Computed values

formula & symmetry & theory & remark & result \\
\hline
SrCuCrSe$_3$ & P2$_1$/m & DFT-r2SCAN & - & C$_{44}$ 32.7 GPa; C$_{55}$ 26.8 GPa; C$_{66}$ 45.2 GPa; C$_{15}$ -8.3 GPa; C$_{25}$ -3.0 GPa; C$_{35}$ 8.9 GPa \\
Pr2BC & C2/m & r²SCAN+rVV10 & - & C$_{46}$ 1.2 GPa \\
C12H10ClNO2Ru & P-1 & r²SCAN+rVV10 & - & C$_{24}$ -4.5 GPa; C$_{25}$ -1.1 GPa; C$_{26}$ 5.3 GPa; C$_{34}$ 0.0 GPa; C$_{35}$ 4.6 GPa; C$_{36}$ -0.8 GPa \\
KBa$_2$P$_5$O$_{15}$ & Pc & DFT-r2SCAN & - & C$_{44}$ 20.0 GPa; C$_{55}$ 26.2 GPa; C$_{66}$ 24.3 GPa; C$_{15}$ 1.8 GPa; C$_{25}$ 0.0 GPa; C$_{35}$ 7.3 GPa \\
ZnIn8 & I4/mmm & DFT-r2SCAN & - & C$_{11}$ 54.2 GPa; C$_{12}$ 40.9 GPa; C$_{13}$ 38.6 GPa; C$_{33}$ 55.5 GPa; C$_{44}$ 6.7 GPa; C$_{66}$ 3.9 GPa \\
La$_2$Cu$_4$Ge$_3$Si & P$\bar{4}$m2 & DFT-r2SCAN & - & C$_{11}$ 168 GPa; C$_{12}$ 59.6 GPa; C$_{13}$ 80.0 GPa; C$_{33}$ 155 GPa; C$_{44}$ 61.9 GPa; C$_{66}$ 50.7 GPa \\
Zr$_2$CoRh & P2$_1$/m & DFT-r2SCAN & - & C$_{11}$ 206 GPa; C$_{12}$ 131 GPa; C$_{13}$ 119 GPa; C$_{22}$ 216 GPa; C$_{23}$ 112 GPa; C$_{33}$ 172 GPa \\
C$_{11}$H$_{14}$Ag$_2$I$_3$NS$_2$ & P$\bar{1}$ & r²SCAN+rVV10 & - & C$_{45}$ -2.1 GPa; C$_{46}$ 2.7 GPa; C$_{56}$ -0.7 GPa \\
Au5In & Cmmm & DFT-r2SCAN & - & C$_{11}$ 153 GPa; C$_{12}$ 127 GPa; C$_{13}$ 128 GPa; C$_{22}$ 151 GPa; C$_{23}$ 133 GPa; C$_{33}$ 153 GPa \\
BaSnS$_3$ & C2/c & r²SCAN+rVV10 & elastically unstable & C$_{44}$ -9.0 GPa; C$_{55}$ 25.1 GPa; C$_{66}$ 21.6 GPa; C$_{15}$ 0.1 GPa; C$_{25}$ 2.7 GPa; C$_{35}$ 2.9 GPa \\
Bi$_3$In$_3$Se$_8$ & R$\bar{3}$m & r²SCAN+rVV10 & - & C$_{11}$ 69.9 GPa; C$_{12}$ 54.5 GPa; C$_{13}$ 43.6 GPa; C$_{33}$ 56.0 GPa; C$_{44}$ 9.9 GPa; C$_{14}$ 2.3 GPa \\
Y$_4$CoB$_{14}$ & P4/mnc & DFT-r2SCAN & - & C$_{11}$ 454 GPa; C$_{12}$ 86.6 GPa; C$_{13}$ 57.4 GPa; C$_{33}$ 407 GPa; C$_{44}$ 147 GPa; C$_{66}$ 156 GPa \\
Zr$_4$Fe$_2$In$_5$ & P2/m & DFT-r2SCAN & - & C$_{46}$ 1.3 GPa \\
Ta$_3$O$_6$N & Cm & DFT-r2SCAN & - & C$_{46}$ -2.4 GPa \\
double perovskite Ca$_2$FeTaO$_6$ & - & r²SCAN+U & - & C$_{11}$ 289 GPa; C$_{12}$ 125 GPa; C$_{13}$ 110 GPa; C$_{22}$ 305 GPa; C$_{23}$ 115 GPa; C$_{33}$ 303 GPa \\
MgCdSi$_2$P$_4$ & I$\bar{4}$ & DFT-r2SCAN & - & C$_{11}$ 127 GPa; C$_{12}$ 57.0 GPa; C$_{13}$ 66.2 GPa; C$_{33}$ 100 GPa; C$_{44}$ 56.4 GPa; C$_{66}$ 49.3 GPa \\
HfVCo & Amm2 & DFT-r2SCAN & - & C$_{44}$ 42.7 GPa; C$_{55}$ 52.5 GPa; C$_{66}$ 73.1 GPa \\
PbBiO2Cl & Cmcm & DFT-r2SCAN & - & C$_{44}$ 16.0 GPa; C$_{55}$ 19.1 GPa; C$_{66}$ 14.2 GPa \\
KCr(SO4)2 & P-3 & r²SCAN+U & - & C$_{11}$ 97.2 GPa; C$_{12}$ 6.5 GPa; C$_{13}$ 16.6 GPa; C$_{33}$ 31.2 GPa; C$_{44}$ 25.0 GPa; C$_{14}$ 3.6 GPa \\
NaLuCl$_4$ & Pbcn & r²SCAN+rVV10 & - & C$_{11}$ 28.1 GPa; C$_{12}$ 14.5 GPa; C$_{13}$ 16.8 GPa; C$_{22}$ 37.5 GPa; C$_{23}$ 17.7 GPa; C$_{33}$ 46.4 GPa \\
C$_7$H$_4$N$_2$F$_2$ & P$\bar{1}$ & r²SCAN+rVV10 & - & C$_{24}$ 1.3 GPa; C$_{25}$ 0.7 GPa; C$_{26}$ -7.3 GPa; C$_{34}$ 1.7 GPa; C$_{35}$ 5.3 GPa; C$_{36}$ -2.6 GPa \\
CaRhSn & Pnma & DFT-r2SCAN & - & C$_{44}$ 42.4 GPa; C$_{55}$ 28.0 GPa; C$_{66}$ 21.3 GPa \\
In$_2$V$_2$O$_7$ & Cm & r²SCAN+U and HSE06 & - & C$_{44}$ 51.0 GPa; C$_{55}$ 54.6 GPa; C$_{66}$ 48.3 GPa; C$_{15}$ -2.0 GPa; C$_{25}$ 21.2 GPa; C$_{35}$ -1.3 GPa \\
Hf$_2$Nb$_2$Rh & I4/mmm & DFT-r2SCAN & - & C$_{11}$ 234 GPa; C$_{12}$ 126 GPa; C$_{13}$ 123 GPa; C$_{33}$ 255 GPa; C$_{44}$ 58.9 GPa; C$_{66}$ 52.0 GPa \\
Sc$_6$Sb$_5$Te & C2/m & r²SCAN+rVV10 & - & C$_{11}$ 129 GPa; C$_{12}$ 37.8 GPa; C$_{13}$ 51.6 GPa; C$_{22}$ 128 GPa; C$_{23}$ 51.5 GPa; C$_{33}$ 114 GPa \\
Ba$_3$Zn$_8$Ga$_3$ & C2/m & DFT-r2SCAN & - & C$_{44}$ 37.8 GPa; C$_{55}$ 29.8 GPa; C$_{66}$ 26.4 GPa; C$_{15}$ 7.8 GPa; C$_{25}$ 2.9 GPa; C$_{35}$ 9.8 GPa \\
C8H16Br4S4Sn & Cmcm & r²SCAN+rVV10 & - & C$_{11}$ 22.2 GPa; C$_{12}$ 11.5 GPa; C$_{13}$ 10.4 GPa; C$_{22}$ 16.7 GPa; C$_{23}$ 7.3 GPa; C$_{33}$ 49.5 GPa \\
Sr$_3$LaAg$_4$ & P4/mmm & DFT-r2SCAN & - & C$_{11}$ 54.1 GPa; C$_{12}$ 26.4 GPa; C$_{13}$ 24.3 GPa; C$_{33}$ 56.5 GPa; C$_{44}$ 15.9 GPa; C$_{66}$ 19.9 GPa \\
BaLu$_2$O$_4$ & Cmcm & DFT-r2SCAN & - & C$_{11}$ 269 GPa; C$_{12}$ 67.4 GPa; C$_{13}$ 63.2 GPa; C$_{22}$ 212 GPa; C$_{23}$ 116 GPa; C$_{33}$ 221 GPa \\
Pd$_5$Se & Cmmm & DFT-r2SCAN & - & C$_{11}$ 236 GPa; C$_{12}$ 154 GPa; C$_{13}$ 96.8 GPa; C$_{22}$ 192 GPa; C$_{23}$ 148 GPa; C$_{33}$ 232 GPa \\
Y$_3$Cu$_4$B$_4$C$_3$ & I4/mmm & DFT-r2SCAN & - & C$_{11}$ 249 GPa; C$_{12}$ 116 GPa; C$_{13}$ 85.6 GPa; C$_{33}$ 282 GPa; C$_{44}$ 62.1 GPa; C$_{66}$ 127 GPa \\
La$_3$Re$_2$O$_9$ & P$\bar{1}$ & DFT-r2SCAN & - & C$_{11}$ 247 GPa; C$_{12}$ 101 GPa; C$_{13}$ 107 GPa; C$_{22}$ 195 GPa; C$_{23}$ 107 GPa; C$_{33}$ 230 GPa \\